First-principles data

Within DFT-r2SCAN, WRh6Pt2 (space group #12) is found to have an asymmetry parameter of the electric field gradient at W of 0.15.

Sr6YGa(BO3)6 (space group #148) was studied in DFT-r2SCAN, where its electronic contribution to the dielectric constant from r2SCAN equals 3.06.

the ScRh3(100)/WO3(001) interface was studied in r²SCAN+rVV10 (remark: this method failed a lab check: work of separation), where its interface separation energy equals 2.26 J m-2.

Within r²SCAN+rVV10, NaAuI6 (space group #2) is found to have a distance to the convex hull of 22 meV/atom, an atomization energy per atom of 2.08 eV/atom, a ρ_calc of 5.03 g/cc and a formation enthalpy with spin-orbit coupling of -0.367 eV/atom.

Within DFT-r2SCAN, the (01-12) facet of Ba3Sc4O9 (space group #166) (top layer BaO, then O and, on the other side, top layer O, then Ba) is found to have an average surface energy of 0.94 J m-2 and an average tensile surface stress (τ11 + τ22)/2 of 1.3 N/m.

Within DFT-r2SCAN, YNi6Ga6 (space group #71) (remark: metallic, and in good metals electrons carry most of the heat) is found to have a bulk-to-shear modulus ratio of 2.03, a longitudinal sound velocity vL of 5.51 km s⁻¹, a shear wave velocity of 3.00 km s⁻¹, a vm of 3.35 km s⁻¹, a characteristic Debye temperature Θ of 419 K and an amorphous limit of the lattice thermal conductivity of 1.1 W/m·K.

TiNbTe (space group #129) (on the lattice of TiNbSe) was studied in SOGGA, where its electronic DOS in a window of about ±0.2 eV centered on the Fermi energy equals 0.751 states/eV per atom.

Within PET-OMat-S+D3(BJ) (machine-learned potential), GaBAsSb (space group #24) is found to have a compression modulus of 80 GPa.

Cs2LiBi (space group #63) was studied in GW (G0W0@r²SCAN), where its calculated largest gap near EF equals 1.203 eV and its calculated E_LUMO − E_HOMO equals 1.203 eV.

Hf4AuInN2 (space group #187) was studied in DFT-r2SCAN, where its unscreened Drude plasma frequency ħω_p equals 3.64 eV, its lowest principal unscreened plasma frequency equals 2.33 eV, its lowest plasmon energy equals 13.98 eV, its −ε′/ε″ (633 nm) equals 0.19, its solar absorptivity of the opaque material equals 44 % and its luminous transmittance of a 10 nm thick film equals 25 %.

Within DFT-r2SCAN, NaCaP3O9 (space group #2) is found to have a shear elastic modulus of 30.6 GPa, an elastic modulus of 78.5 GPa, a negative ratio of transverse to axial strain of 0.28, a ρ_calc of 2.86 g/cc, a bulk modulus of 57.3 GPa and an A^U of 1.4. When NaCaP3O9 (P-1) is measured, the density is 2.865 g/cm³ (triclinic, crystalline polyphosphate fibre).

Y2SiI2 (space group #166) was studied in r²SCAN+rVV10, where its calculated min. direct gap (incl. SOC) equals 0.64 eV.

The (301) facet of Ni8Ir (space group #139) (top layer Ni8Ir, then Ni8Ir) was studied in DFT-r2SCAN, where its half the trace of the surface stress tensor (tensile positive) equals 2.5 N/m.

Within DFT-r2SCAN, RaGeTeO6 (space group #188) is found to have a Ge 4s orbital occupancy per atom of 0.6, a germanium 4s band centre (filled states only, valence band top at zero) of -7.08 eV, a Ge 4p orbital occupancy per atom of 0.9, a germanium 4p band centre (filled states only, valence band top at zero) of -3.98 eV, a Te 5s orbital occupancy per atom of 0.7 and a tellurium 5s band centre (filled states only, valence band top at zero) of -9.16 eV.

Within r²SCAN with HSE06 band edges, Cu2Sb on O-terminated diamond(110) (remark: this method failed its lab check) is found to have a barrier height ΦBn of 4.06 eV and a barrier height ΦBp of 1.24 eV.

Within r²SCAN+rVV10, Ba2BiTe4 (space group #12) is found to have an EFG tensor eigenvalue Vzz for Ba of -4.28 ×10²¹ V/m², an asymmetry parameter of the electric field gradient at Ba of 0.09, a magnitude of e²qQ/h at the Ba site of 24.4 MHz, a max. NQR freq. (Ba) of 12.2 MHz, an EFG tensor eigenvalue Vzz for Bi of -15.7 ×10²¹ V/m² and an asymmetry parameter of the electric field gradient at Bi of 0.35.

1L-BiClTe/1L-TeO2 was studied in r²SCAN+rVV10 with HSE06 band edges, where its CBO (BiClTe relative to TeO2) equals -1.46 eV.

Within DFT-HSE06, Sc4TiO4Se4 (space group #12) is found to have a calculated minimum vertical gap between the valence and conduction bands of 0.79 eV, a calculated electronic band gap Eg with SOC included of 0.63 eV and a calculated min. direct gap (incl. SOC) of 0.73 eV.

RhIrPt6 (space group #12) was studied in DFT-r2SCAN, where its EFG tensor eigenvalue Vzz for Rh equals -0.62 ×10²¹ V/m².

Within DFT-r2SCAN, ScZr2Mn (space group I4/mmm) is found to have a density of states at the Fermi level of 1.05 per eV per atom.

Within DFT-r2SCAN, the (110) facet of β-Ca3Al2N4 (top layer Ca, then N) is found to have an onset of empty surface states below the bulk CB edge of 0.95 eV and a half the trace of the surface stress tensor (tensile positive) of 1.4 N/m.

Within DFT-r2SCAN, α-calcium difluoride (+2.25% shear strain between [001] and [110]) is found to have a calculated bandgap of 8.0 eV. Measurements on unstrained CaF2 (Fm-3m) find a band gap of 12.0 eV (298 K).

CaGeS2 (space group #26) (at 600 K) was studied in DFT-r2SCAN, where its κL equals 1.4 W/m·K, its lattice thermal conductivity κ_pure of isotopically pure material equals 1.4 W/m·K, its lattice thermal conductivity of a polycrystal with 100 nm grains equals 1.3 W/m·K, its lattice thermal diffusivity equals 0.71 mm²/s, its isochoric heat capacity per unit volume equals 1.92 MJ/(m³ K) and its specific-heat-weighted anharmonic phonon linewidth in percent of frequency equals 6.8.

Within r²SCAN+rVV10, Rb2CoSe2 (space group Ibam) is found to have a bulk-to-shear modulus ratio of 2.83, a longitudinal sound velocity vL of 2.97 km s⁻¹, a shear wave velocity of 1.46 km s⁻¹, a vm of 1.64 km s⁻¹, a characteristic Debye temperature Θ of 155 K and an amorphous limit of the lattice thermal conductivity of 0.33 W/m·K.